Simulation summary

We ran r2SCAN with HSE06 band edges on interstitial O in CeSiO4 in I41/amd (in the growth that favours it most) and found that its formation energy with Fermi level at valence band top (charge +2) is 1.30 eV, its formation energy with Fermi level at valence band top (charge +1) is 1.79 eV, its formation energy with Fermi level at valence band top (charge 0) is 2.81 eV, its formation energy with Fermi level at valence band top (charge -1) is 5.75 eV and its formation energy with Fermi level at valence band top (charge -2) is 8.49 eV.

When the point defect Nb_Ti in TiTlLi3S4 in P-43m (in the growth that favours it most) is calculated with r2SCAN+rVV10 with HSE06 band edges, the formation energy with Fermi level at valence band top (charge +1) is -1.20 eV, the formation energy with Fermi level at valence band top (charge 0) is 1.42 eV and the formation energy with Fermi level at valence band top (charge -1) is 4.66 eV.